DFT results

- bismuth oxysulfide in #58, Cl(i): r²SCAN, against HSE06's band edges defect's deepest level, from the nearer band edge 0.29 eV
- Al2TlKAs4S10 in #1, Ge(As): r²SCAN, against HSE06's band edges defect's deepest level, from the nearer band edge 1.18 eV, defect's acceptor level, above the valence-band top 1.18 eV
- stannite ZnCu2SiTe4, H(i): r²SCAN+rVV10, against HSE06's band edges defect's deepest level, from the nearer band edge 0.29 eV, defect's donor level, below the conduction-band bottom 0.74 eV, defect's acceptor level, above the valence-band top 0.29 eV, formation energy of interstitial H⁺ at the valence-band top 1.50 eV